First-principles data

crystal	symmetry	case	expt.	functional	result
ordered NaI0.75Cl0.25	Pm-3m	-	-	DFT (PBEsol)	mean high-frequency relative permittivity 3.231; long-wavelength index of refraction (isotropic average) 1.797; refractive index difference n_e − n_o 0.000
BaSbTe2	P4/mmm	wavelength: 633, thickness: 10	-	PBEsol, for the best-conducting or the mean polarisation	lowest plasmon energy for the electric field along the most conductive direction or averaged over directions 13.22 eV
ordered W0.8Mo0.2	R-3m	-	-	DFT (PBEsol)	lattice constant a 4.454 Å; c lattice constant 13.63 Å; mass density 17.68 g/cm^3; average nearest-neighbor distance ⟨d_NN⟩ 2.726 Å
Zn4GeSiO8	I-4	+2.4% shear strain between [001] and [100]	-	DFT (PBEsol)	CBM effective mass 0.29 m_e
rhombohedral LaFeO3	R-3c	-	LaFeO3 (orthorhombic perovskite, Pnma): saturation moment per atom 0.0088 μB (single crystal, in a saturating field, weak ferromagnetic moment of canted antiferromagnet, bulk)	PBE+U	net spin moment 0.00 μ_B/atom
YCoSn2	Cmcm	-	-	r2SCAN meta-GGA	enthalpy of formation -0.40 eV atom⁻¹
ordered Ge0.5Si0.5C	P-4m2	-	-	HSE06 hybrid DFT	calculated direct gap E_g,dir 2.638 eV
TaMoN2	Pmm2	-	-	PET-OMat-S (machine-learned potential)	enthalpy of formation -0.83 eV atom⁻¹
δ′-NbN(10-10) surface	P6_3/mmc	5.2 Å film	-	rev-vdW-DF2	D(E) averaged from about 0.2 eV below to about 0.2 eV above E_F 0.800 states/eV per atom
α-Ti	P63/mmc	-2.4% biaxial strain in the (0001) plane, other dimensions held	-	DFT (PBE)	ρλ product along [001] 9.575 10⁻¹⁶ Ω m²; E_strained − E_unstrained 17.50 meV/atom; mean biaxial stress (tension positive) -6.880 GPa
K2Zn(CO3)2	R-3m	-	-	r2SCAN meta-GGA	V/N 12.0 Å³ per atom
LaAsS	Pnma	-	-	r2SCAN meta-GGA	V/N 24.3 Å³ per atom